Computed values

* CaTe2 (Pa-3, cubic), point defect H(i), in the growth that favours it most: r2SCAN+rVV10 with HSE06 band edges (remark: further charges may be stable) defect formation energy at the valence band maximum (q = +1) 0.70 eV, defect formation energy at the valence band maximum (q = 0) 1.87 eV, defect formation energy at the valence band maximum (q = -1) 3.01 eV
* P2S6Zr (P42/m, tetragonal), point defect N(S), site 8k at 0.21 0.31 0.18, in the growth that favours it most: r2SCAN with HSE06 band edges (remark: further charges may be stable) ΔH_f (E_F = E_VBM + E_g/2) 1.67 eV
* CsBa2TaO5 (Immm): MACE-MPA-0 (machine-learned potential) lowest optical phonon frequency at Γ (imaginary shown as negative) -94.72 cm-1
* AsCa2Ge3Ir4 (P-4m2, tetragonal): DFT (r2SCAN) plasma energy 3.80 eV, rms electron group velocity at E_F 4.92 ×10⁵ m/s, product of electrical resistivity ρ and carrier mean free path λ 18.2 ×10⁻¹⁶ Ω m², minimum unscreened plasma frequency 2.20 eV, ħω_p (max) 4.38 eV, ρ_0λ along the best axis 14.1 ×10⁻¹⁶ Ω m²
* RbBF4 (Pnma): DFT (r2SCAN) Rb 4p PDOS per atom integrated over occupied states 6.0, Rb 4p-band center vs. VBM (occupied states) -5.88 eV, B 2p PDOS per atom integrated over occupied states 0.8, B 2p-band center vs. VBM (occupied states) -3.84 eV, F 2p PDOS per atom integrated over occupied states 5.6, F 2p-band center vs. VBM (occupied states) -1.65 eV
* Au2CaF12 (P-4m2, tetragonal): r2SCAN+rVV10 calculated lowest direct bandgap including spin-orbit interaction 2.17 eV
* C3Sc2Sn3Zr4 (C2/c, monoclinic): DFT (r2SCAN) atomic volume 18.1 Å³/atom
* LaRuSi2 (P21/m, monoclinic), (010) surface plane, 10.2 Å film: rVV10 D(E) averaged from about 0.2 eV below to about 0.2 eV above E_F 0.529 states/eV per atom
* zinc-blende GaP, cobalt diffusing interstitially, charge state 0, unpaired electrons: 1: RPA+ on HSE06's orbitals (remark: The search reached its limit of time before it had tried every likely hop, so a lower path is likelier than usual) ΔE_m for three-dimensional migration 0.23 eV
* Ag3Cu3Pt (Cmcm, orthorhombic), +1% biaxial strain in the (100) plane: DFT (PBEsol) calculated E_gap 0.00 eV
* Ga14Li3 (R3m, rhombohedral): r2SCAN+rVV10 bulk modulus 55 GPa
* BiInSe2 (P4/mmm, tetragonal), (101) surface plane: r2SCAN+rVV10 surface energy σ 0.22 J m-2